Simulation summary

Q: What does DFT-r2SCAN give for CaIrAl6 [P4/mmm]?
A: The cell volume is 154.0 Å³ and the number of atoms in the cell is 8.

Task: estimate the PW91 result for cubic PbZrO₃ [Pm-3m].
Answer: cell volume (Z = 1) 73.04 Å³

Task: estimate the LAK result for In2ScAlN4 [Cm].
Answer: cell volume (16 atoms) 229.1 Å³

Q: What does DFT-r2SCAN give for ThMn₂B₆ [Immm]?
A: The cell volume is 169.6 Å³ and the number of formula units Z is 2.

Q: What does PET-OMat-S (machine-learned potential) give for Cs₂MgH₄ [I4/mmm]?
A: The cell volume is 282.6 Å³ and the number of atoms in the cell is 14.

Q: What does r2SCAN+SOC give for TaB₂ [Pmmn]?
A: The cell volume (6 atoms) is 62.68 Å³.

Q: What does r2SCAN+rVV10 give for TlInPo2 [I4/mcm]?
A: The cell volume is 552.0 Å³ and the number of atoms in the cell is 16.

Task: estimate the r2SCAN+rVV10 result for Hg₄Se₃S [P-4m2].
Answer: cell volume 225.0 Å³, number of atoms in the cell 8 and volume per atom 28.12 Å³

Task: estimate the DFT-r2SCAN result for CuSi₂ [P4/mmm].
Answer: cell volume 41.80 Å³ and number of atoms in the cell 3

Task: estimate the DFT-r2SCAN result for BaSc₂Sn₃ [P6/mmm].
Answer: cell volume 517.0 Å³ and number of atoms in the cell 18

Task: estimate the DFT-PBEsol result for Cd₅ZnSe₃STe₂ [Cm].
Answer: cell volume 682.5 Å³ and number of formula units Z 2

Task: estimate the DFT-PBE result for In4As2NSb [Pm].
Answer: cell volume 215.1 Å³ and number of formula units Z 1